First-principles data

orthorhombic Hf6MoFe5 in Cmmm by DFT (r2SCAN) => unit cell volume (Z = 2) 384.2 Å³, volume per atom 16.01 Å³
tetragonal BaCrHfO6 in P-42_1m by DFT (r2SCAN) => unit cell volume (18 atoms) 277.0 Å³, volume per atom 15.39 Å³